Computed values

Formula & Space group & Theory & Magnetization μ_0M (r2SCAN) [T] \\
\hline
MnReF$_{6}$ & C2/m & r2SCAN meta-GGA & 0.19 \\
Li3CrI6 & C2/m & r2SCAN meta-GGA & 0.12 \\